First-principles data

Crystal	Symmetry	Case	Theory	Remark	Result
hexagonal La2O3	P-3m1	La_i	HSE06	-	zero phonon line (hole capture at charge +2) 4.04 eV; mean phonon energy (hole capture at charge +2) 53 meV
double perovskite Ba2InSbO6	-	Si_Sb	r2SCAN with HSE06 band edges	further charges may be stable	zero phonon line (electron capture at charge 0) 1.27 eV; relaxation energy (electron capture at charge 0) 1.03 eV; mean phonon energy (electron capture at charge 0) 57 meV; lower bound on the Huang Rhys factor (electron capture at charge 0) 18.1; classical barrier to nonradiative capture (electron capture at charge 0) 0.01 eV
Ag2GeS3	Cmc21	Ge_i	r2SCAN with HSE06 band edges	further charges may be stable	zero phonon line (hole capture at charge 0) 0.95 eV; relaxation energy (hole capture at charge 0) 0.41 eV; mean phonon energy (hole capture at charge 0) 22 meV; lower bound on the Huang Rhys factor (hole capture at charge 0) 18.9; classical barrier to nonradiative capture (hole capture at charge 0) 0.18 eV; emission peak if radiative (hole capture at charge 0) 0.54 eV
YSc3O6	Ia-3	Mg on Y's site	DD-RSH-CAM	-	zero phonon line (electron capture at charge 0) 5.24 eV; relaxation energy (electron capture at charge 0) 1.58 eV; mean phonon energy (electron capture at charge 0) 56 meV; lower bound on the Huang Rhys factor (electron capture at charge 0) 28.5; classical barrier to nonradiative capture (electron capture at charge 0) 2.11 eV; emission peak if radiative (electron capture at charge 0) 3.66 eV
ScGa7N8	Cm	N vacancy, site 2a at 0.76 0 0.65	DD-RSH-CAM	further charges may be stable	zero phonon line (electron capture at charge +2) 2.68 eV; relaxation energy (electron capture at charge +2) 0.81 eV; mean phonon energy (electron capture at charge +2) 43 meV; lower bound on the Huang Rhys factor (electron capture at charge +2) 18.8; classical barrier to nonradiative capture (electron capture at charge +2) 1.06 eV; emission peak if radiative (electron capture at charge +2) 1.86 eV
Zn2SeS	P-4m2	V_Se	r2SCAN with HSE06 band edges	further charges may be stable	zero phonon line (hole capture at charge +1) 1.73 eV; relaxation energy (hole capture at charge +1) 1.19 eV; mean phonon energy (hole capture at charge +1) 16 meV; lower bound on the Huang Rhys factor (hole capture at charge +1) 73.9; classical barrier to nonradiative capture (hole capture at charge +1) 0.06 eV
Sr2Bi2O2Se3	C2/m	F on Se's site, site 4i at 0.37 0 0.29	r2SCAN with HSE06 band edges	further charges may be stable	zero phonon line (hole capture at charge -1) 0.95 eV; relaxation energy (hole capture at charge -1) 0.60 eV; mean phonon energy (hole capture at charge -1) 19 meV; lower bound on the Huang Rhys factor (hole capture at charge -1) 30.7; classical barrier to nonradiative capture (hole capture at charge -1) 0.05 eV
w-BN	P63mc	N on B's site	r2SCAN with HSE06 band edges	-	zero phonon line (electron capture at charge +1) 3.78 eV; relaxation energy (electron capture at charge +1) 0.86 eV; mean phonon energy (electron capture at charge +1) 122 meV; lower bound on the Huang Rhys factor (electron capture at charge +1) 7.1; classical barrier to nonradiative capture (electron capture at charge +1) 2.46 eV; emission peak if radiative (electron capture at charge +1) 2.92 eV
MgGeTeO6	P-31c	Li_Mg	r2SCAN with HSE06 band edges	further charges may be stable	zero phonon line (electron capture at charge 0) 3.47 eV; relaxation energy (electron capture at charge 0) 1.21 eV; mean phonon energy (electron capture at charge 0) 65 meV; lower bound on the Huang Rhys factor (electron capture at charge 0) 18.6; classical barrier to nonradiative capture (electron capture at charge 0) 1.06 eV; emission peak if radiative (electron capture at charge 0) 2.26 eV
AlVO4	P-1	Cl_O, 2i Wyckoff site with reduced coordinates (0.48, 0.38, 0.29)	r2SCAN with HSE06 band edges	further charges may be stable	zero phonon line (hole capture at charge 0) 3.05 eV; relaxation energy (hole capture at charge 0) 1.01 eV; mean phonon energy (hole capture at charge 0) 81 meV; lower bound on the Huang Rhys factor (hole capture at charge 0) 12.4; classical barrier to nonradiative capture (hole capture at charge 0) 1.03 eV; emission peak if radiative (hole capture at charge 0) 2.04 eV
La3ONS2	C2/m	N_S, 4i Wyckoff site with reduced coordinates (0.21, 0, 0.16)	r2SCAN with HSE06 band edges	further charges may be stable	zero phonon line (electron capture at charge 0) 1.99 eV; relaxation energy (electron capture at charge 0) 0.66 eV; mean phonon energy (electron capture at charge 0) 36 meV; lower bound on the Huang Rhys factor (electron capture at charge 0) 18.4; emission peak if radiative (electron capture at charge 0) 1.33 eV
MgAl2Se4	R-3m	Se_i	r2SCAN+rVV10 with HSE06 band edges	further charges may be stable	zero phonon line (electron capture at charge -1) 0.54 eV; relaxation energy (electron capture at charge -1) 0.91 eV; mean phonon energy (electron capture at charge -1) 26 meV; classical barrier to nonradiative capture (electron capture at charge -1) 0.04 eV
SrMgP3O2N5	P21/c	O on N's site, site 4e at 0.32 0.02 0.7	r2SCAN with HSE06 band edges	-	zero phonon line (hole capture at charge -1) 2.87 eV; relaxation energy (hole capture at charge -1) 1.26 eV; mean phonon energy (hole capture at charge -1) 78 meV; lower bound on the Huang Rhys factor (hole capture at charge -1) 16.2; emission peak if radiative (hole capture at charge -1) 1.61 eV
AgIn2SbTe2	Cmc21	C_Sb	r2SCAN+rVV10 with HSE06 band edges	-	zero phonon line (electron capture at charge 0) 0.28 eV; relaxation energy (electron capture at charge 0) 0.07 eV; emission peak if radiative (electron capture at charge 0) 0.21 eV; emission width at 300 K (electron capture at charge 0) 0.14 eV
double perovskite Ba2DySbO6	-	Mg_Dy	r2SCAN with HSE06 band edges	-	zero phonon line (electron capture at charge 0) 4.79 eV; relaxation energy (electron capture at charge 0) 1.03 eV; mean phonon energy (electron capture at charge 0) 50 meV; lower bound on the Huang Rhys factor (electron capture at charge 0) 20.7; classical barrier to nonradiative capture (electron capture at charge 0) 3.42 eV; emission peak if radiative (electron capture at charge 0) 3.76 eV
rutile MgF2	P42/mnm	interstitial Cu	r2SCAN with HSE06 band edges	-	zero phonon line (electron capture at charge +2) 6.10 eV; relaxation energy (electron capture at charge +2) 1.97 eV; mean phonon energy (electron capture at charge +2) 60 meV; lower bound on the Huang Rhys factor (electron capture at charge +2) 32.8; classical barrier to nonradiative capture (electron capture at charge +2) 2.17 eV; emission peak if radiative (electron capture at charge +2) 4.14 eV
Hf3SnO8	P2	Sb_Sn	r2SCAN with HSE06 band edges	-	zero phonon line (hole capture at charge -1) 3.53 eV; relaxation energy (hole capture at charge -1) 1.07 eV; mean phonon energy (hole capture at charge -1) 66 meV; lower bound on the Huang Rhys factor (hole capture at charge -1) 16.3; emission peak if radiative (hole capture at charge -1) 2.45 eV
BiSbTe3	P2/m	Ti_Bi	r2SCAN+rVV10 with HSE06 band edges	-	zero phonon line (electron capture at charge +1) 0.33 eV; relaxation energy (electron capture at charge +1) 0.10 eV; emission peak if radiative (electron capture at charge +1) 0.23 eV; emission width at 300 K (electron capture at charge +1) 0.17 eV
LiPrO2	P21/c	interstitial O	r2SCAN with HSE06 band edges	further charges may be stable	zero phonon line (hole capture at charge -1) 2.51 eV; relaxation energy (hole capture at charge -1) 2.04 eV; mean phonon energy (hole capture at charge -1) 27 meV; lower bound on the Huang Rhys factor (hole capture at charge -1) 76.0; classical barrier to nonradiative capture (hole capture at charge -1) 0.03 eV
Sr2GeO4	Fddd	V_Sr	r2SCAN with HSE06 band edges	-	zero phonon line (electron capture at charge -1) 2.96 eV; relaxation energy (electron capture at charge -1) 1.22 eV; mean phonon energy (electron capture at charge -1) 51 meV; lower bound on the Huang Rhys factor (electron capture at charge -1) 23.7; classical barrier to nonradiative capture (electron capture at charge -1) 0.62 eV; emission peak if radiative (electron capture at charge -1) 1.74 eV
wolframite InTaO4	-	Ti_Ta	r2SCAN with HSE06 band edges	-	zero phonon line (electron capture at charge 0) 4.19 eV
Al2Se3	Cc	As_Se, Wyckoff site 4a, x = 0.16, y = 0.08, z = 0.38	r2SCAN+rVV10 with HSE06 band edges	-	zero phonon line (electron capture at charge 0) 2.00 eV; relaxation energy (electron capture at charge 0) 0.61 eV; mean phonon energy (electron capture at charge 0) 30 meV; lower bound on the Huang Rhys factor (electron capture at charge 0) 20.4; classical barrier to nonradiative capture (electron capture at charge 0) 0.79 eV; emission peak if radiative (electron capture at charge 0) 1.39 eV
Ba3Nb2O2(PO4)4	P-1	Ba_i	r2SCAN with HSE06 band edges	further charges may be stable	zero phonon line (hole capture at charge +1) 3.74 eV; relaxation energy (hole capture at charge +1) 0.73 eV; mean phonon energy (hole capture at charge +1) 98 meV; lower bound on the Huang Rhys factor (hole capture at charge +1) 7.5; emission peak if radiative (hole capture at charge +1) 3.01 eV
AgZnAsO4	I-4	Li_Zn	r2SCAN with HSE06 band edges	further charges may be stable	zero phonon line (electron capture at charge 0) 1.47 eV; relaxation energy (electron capture at charge 0) 0.79 eV; mean phonon energy (electron capture at charge 0) 54 meV; classical barrier to nonradiative capture (electron capture at charge 0) 0.15 eV; emission peak if radiative (electron capture at charge 0) 0.69 eV; emission width at 300 K (electron capture at charge 0) 0.55 eV
ScInO3	R-3	Mg_Sc	r2SCAN with HSE06 band edges	-	zero phonon line (electron capture at charge 0) 3.86 eV; relaxation energy (electron capture at charge 0) 1.07 eV; mean phonon energy (electron capture at charge 0) 50 meV; lower bound on the Huang Rhys factor (electron capture at charge 0) 21.3; classical barrier to nonradiative capture (electron capture at charge 0) 1.83 eV; emission peak if radiative (electron capture at charge 0) 2.79 eV
olivine-type Mg2SiS4	-	Si_S, Wyckoff position 8d at (0.17, 0.52, 0.25)	r2SCAN with HSE06 band edges	further charges may be stable	zero phonon line (hole capture at charge 0) 2.04 eV; relaxation energy (hole capture at charge 0) 0.60 eV; mean phonon energy (hole capture at charge 0) 39 meV; lower bound on the Huang Rhys factor (hole capture at charge 0) 15.4; classical barrier to nonradiative capture (hole capture at charge 0) 0.86 eV; emission peak if radiative (hole capture at charge 0) 1.44 eV
Sr2SnS4	Ama2	N on S's site, site 4b at 0.25 0.07 0.81	r2SCAN+rVV10 with HSE06 band edges	-	zero phonon line (electron capture at charge 0) 2.13 eV; relaxation energy (electron capture at charge 0) 0.65 eV; mean phonon energy (electron capture at charge 0) 26 meV; lower bound on the Huang Rhys factor (electron capture at charge 0) 25.2; classical barrier to nonradiative capture (electron capture at charge 0) 0.85 eV; emission peak if radiative (electron capture at charge 0) 1.48 eV
Na14Mg2Te9	P-3	interstitial H	r2SCAN+rVV10 with HSE06 band edges	-	zero phonon line (electron capture at charge 0) 1.60 eV; relaxation energy (electron capture at charge 0) 1.59 eV
BaAu2O4	I41/a	Au on Ba's site	r2SCAN with HSE06 band edges	further charges may be stable	zero phonon line (hole capture at charge -1) 1.56 eV; relaxation energy (hole capture at charge -1) 0.30 eV; mean phonon energy (hole capture at charge -1) 21 meV; lower bound on the Huang Rhys factor (hole capture at charge -1) 14.3; classical barrier to nonradiative capture (hole capture at charge -1) 1.35 eV; emission peak if radiative (hole capture at charge -1) 1.27 eV
PdGeS3	C2/m	V_S, 4i Wyckoff site with reduced coordinates (0.42, 0, 0.71)	r2SCAN+rVV10 with HSE06 band edges	-	zero phonon line (hole capture at charge -1) 1.73 eV; relaxation energy (hole capture at charge -1) 0.29 eV; mean phonon energy (hole capture at charge -1) 31 meV; lower bound on the Huang Rhys factor (hole capture at charge -1) 9.1; classical barrier to nonradiative capture (hole capture at charge -1) 1.83 eV; emission peak if radiative (hole capture at charge -1) 1.45 eV
CaMgSe2	R-3m	V_Ca	r2SCAN with HSE06 band edges	-	zero phonon line (electron capture at charge -1) 2.81 eV
Sr5Mo2N7	P-1	C_N, 2i Wyckoff site with reduced coordinates (0.03, 0.55, 0.82)	r2SCAN with HSE06 band edges	-	zero phonon line (hole capture at charge -1) 1.05 eV; relaxation energy (hole capture at charge -1) 0.43 eV; mean phonon energy (hole capture at charge -1) 72 meV; lower bound on the Huang Rhys factor (hole capture at charge -1) 6.1; classical barrier to nonradiative capture (hole capture at charge -1) 0.22 eV; emission peak if radiative (hole capture at charge -1) 0.61 eV